DFT results

We ran r²SCAN+U on CdCeKCl<sub>6</sub> (space group P-31c) and found that its magnetic moment per formula unit is 1.00 μB.

When Sn<sub>3</sub>BaS<sub>4</sub> (space group Pm) is calculated with r²SCAN+rVV10, the net magnetisation per formula unit is 0.00 μ_B.

We ran DFT-r2SCAN on CaPd2O5 (space group P-1) and found that its magnetic moment per formula unit is 0.00 μB.

We ran r²SCANh on Zr<sub>7</sub>HfO<sub>8</sub>Se<sub>8</sub> (space group R3) and found that its total spin moment is 0.00 μB/formula unit.

When Ni<sub>5</sub>Pt (space group Pmmm) is calculated with SCAN (remark: another spin order may be lower), the magnetic moment is 4.41 μB per formula unit.

When AlCuMg (space group Pnma) is calculated with r²SCAN+rVV10, the net moment per formula unit is 0.00 μB.

When Zr3O (space group P-31m) is calculated with DFT-r2SCAN, the magnetic moment is 0.00 μB/formula unit.

We ran DFT-r2SCAN on CoMn<sub>4</sub>Hf<sub>5</sub> (space group P4/mmm) and found that its net magnetic moment is 5.31 μB per formula unit.

We ran DFT-r2SCAN on Mg7Mn4AlH24 (space group P-42m) and found that its net magnetic moment is 0.00 μB per formula unit.

We ran r²SCAN+rVV10 on NiI<sub>2</sub> (space group C2/m) and found that its net moment is 0.00 μB/formula unit.

We ran r²SCAN+rVV10 on Ru<sub>2</sub>MgCa<sub>3</sub>NaSi<sub>2</sub> (space group P4/nmm) and found that its total magnetic moment per formula unit is 0.00 μB.

We ran DFT-r2SCAN on Zr8Co6PdPt (space group P2/m) (remark: another spin order may be lower) and found that its total magnetic moment is 6.56 μB per formula unit.

When Pt<sub>2</sub>VSe<sub>6</sub> (space group P-3m1) is calculated with rev-vdW-DF2 (remark: another spin order may be lower), the net moment is 1.29 μB/formula unit.

When ReW<sub>4</sub>Si<sub>10</sub> (space group I4/m) is calculated with MS2, the magnetic moment is 0.00 μB/formula unit.

When V<sub>2</sub>ZrHfO<sub>8</sub> (space group P422) is calculated with DFT-PBE (remark: another spin order may be lower), the magnetic moment per formula unit is 2.00 μB.

We ran DFT-r2SCAN on Sn<sub>3</sub>GaNb<sub>5</sub> (space group P6<sub>3</sub>/mcm) and found that its total magnetic moment is 0.00 μB per formula unit.

When Sc4Se3S (space group P-3m1) is calculated with DFT-r2SCAN, the net magnetic moment is 0.00 μB per formula unit.

When Heusler MnFe<sub>2</sub>Ge is calculated with DFT-PBE, the magnetic moment is 0.00 μB per formula unit.

When MnRuCo2Ge2 (space group P-3m1) is calculated with DFT-PBEsol (remark: another spin order may be lower), the total spin moment is 5.06 μB/formula unit.

When TlMnF4·H2O (space group C2/c) is calculated with r²SCAN+U, the magnetic moment per formula unit is 0.00 μB.

We ran DFT (LDA) on Al<sub>5</sub>Ni<sub>4</sub>Co (space group P3m1) (remark: another spin order may be lower) and found that its total magnetic moment is 0.96 μB/formula unit.

When Pt5PdCo2Ni4 (space group Imm2) is calculated with DFT-r2SCAN (remark: another spin order may be lower), the magnetic moment is 10.18 μB/formula unit.

When CrTa<sub>2</sub>B<sub>6</sub> (space group P6/mmm) is calculated with r²SCAN+rVV10, the magnetic moment is 2.42 μB/formula unit.

When VTi<sub>5</sub>C<sub>3</sub>N<sub>3</sub> (space group C2/m) is calculated with DFT-r2SCAN (remark: the magnetic order is undecided), the magnetic moment is 0.00 μB per formula unit.

We ran PBE+D3(BJ) on VSClBr (space group Imm2) (remark: another spin order may be lower) and found that its net moment is 1.00 μB/formula unit.

When IrCaNa (space group F-43m) is calculated with DFT-r2SCAN, the magnetic moment is 0.00 μB per formula unit.

When AuSb (space group P6<sub>3</sub>/mmc) is calculated with DFT-r2SCAN, the net magnetic moment is 0.00 μB per formula unit.

When Ca<sub>3</sub>SrO<sub>4</sub> (space group Pm-3m) is calculated with DFT-HSE06, the total magnetic moment is 0.00 μB per formula unit.

We ran DFT-PBE on rock-salt SrTe (space group Fm-3m) and found that its total spin moment is 0.00 μB per formula unit.

When GaScAs<sub>2</sub> (space group Pna2<sub>1</sub>) is calculated with DFT-r2SCAN, the total magnetic moment is 0.00 μB/formula unit.

When KMgBe3F9 (space group R3) is calculated with r²SCAN0, the net magnetic moment is 0.00 μB/formula unit.

When Ni<sub>4</sub>PtMn (space group P2/m) is calculated with DFT-r2SCAN (remark: another spin order may be lower), the net magnetic moment is 7.00 μB per formula unit.